Simulation summary

RuCoAl2 [P4/mmm] by SevenNet-0 (machine-learned potential) → volume of the conventional unit cell 50.74 Å³, number of formula units Z 1
RuCu2Al6 [Cmmm] by PBEsol → unit cell volume 579.4 Å³, number of atoms in the cell 36
β-titanium by MACE-MPA-0 (machine-learned potential) → cell volume (2 atoms) 33.98 Å³
NpO8PbSc2 [Cmmm] by r2SCAN → unit cell volume 313.2 Å³, number of formula units Z 2
AuMg3Rh2 [Cmmm] by PBEsol → cell volume V (Z = 2) 183.5 Å³
C4O7Ti2 [Cmmm] by r²SCAN+rVV10 → unit cell volume (26 atoms) 321.4 Å³, volume per atom 12.36 Å³
EuThF6 [P-6m2] by r2SCAN → volume of the conventional unit cell 109.8 Å³, number of atoms in the cell 8, volume per atom 13.73 Å³
Co2Fe2Sn [R-3m] by r2SCAN → unit cell volume (hexagonal axes) 196.2 Å³, number of formula units Z 3
Co7Pt6 [R-3m] by r2SCAN → conventional cell volume (hexagonal axes) 509.5 Å³, number of atoms in the cell 39
CdCu7 [Fm-3m] by PET-OMat-S (machine-learned potential) → unit-cell volume (32 atoms) 414.4 Å³
GeTa [P6_3/mmc] by r2SCAN → unit cell volume (Z = 2) 87.07 Å³, volume per atom 21.77 Å³
AlGdRh [Pnma] by PBE → unit cell volume (Z = 4) 235.6 Å³, volume per atom 19.63 Å³
Sr2AuSi [P21/m] by r2SCAN → volume of the conventional unit cell (8 atoms) 233.3 Å³
CaSnSe2 [P4/mmm] by PBEsol → cell volume 103.6 Å³, number of atoms in the cell 4
Cd2S2Se3Zn3 [Imm2] by Stillinger-Weber (force field) → cell volume 468.2 Å³, number of formula units Z 2
PbSSnTe [C2/m] by PBE → unit-cell volume 477.8 Å³, number of atoms in the cell 16
ordered PbS0.8Te0.2 [I4/m] by PBEsol → unit cell volume 544.4 Å³, number of atoms in the cell 20
YInAlN3 [I4mm] by PBEsol → unit cell volume 144.5 Å³, number of atoms in the cell 12, volume per atom 12.05 Å³
AlCrF6 [Fm-3m] by HSE06 → unit cell volume (Z = 4) 406.2 Å³, volume per atom 12.70 Å³
AlGa3Hg2Se4Te4 [C2] by HSE06 → cell volume V 827.6 Å³, number of formula units Z 2
B1 tantalum monocarbide by LDA → unit cell volume 85.97 Å³, number of formula units Z 4
Cl6In2Zr [R-3] by r²SCAN+rVV10 → cell volume V (hexagonal axes) 735.0 Å³, number of atoms in the cell 27, volume per atom 27.22 Å³
fcc thallium metal by PBE → unit cell volume (4 atoms) 124.4 Å³
Cu2Ni3Y [P6/mmm] by r2SCAN → volume of the unit cell 81.87 Å³, number of formula units Z 1
CdCuSSe [Pmm2] by PBEsol → cell volume (4 atoms) 87.96 Å³
As2CK2 [C2/m] by MACE-MPA-0 (machine-learned potential) → volume of the conventional unit cell (10 atoms) 312.9 Å³
MgTiF6 [Fm-3m] by r2SCAN → unit-cell volume 454.3 Å³, number of atoms in the cell 32, volume per atom 14.20 Å³
BeCdN4Si2 [Pmn2_1] by r²SCAN+rVV10 → unit cell volume 159.7 Å³, number of atoms in the cell 16
SrVTeO6 [P312] by r2SCAN → unit-cell volume 123.6 Å³, number of atoms in the cell 9
InWAs3 [R-3c] by PET-MAD-S 1.6 (machine-learned potential) → volume of the conventional unit cell (hexagonal axes, 30 atoms) 655.8 Å³
ClK3O [Pnma] by PBE → volume of the conventional unit cell (20 atoms) 558.4 Å³, volume per atom 27.92 Å³
Ag2Ni3Sn2 [R-3m] by LDA → unit cell volume (hexagonal axes, Z = 3) 314.9 Å³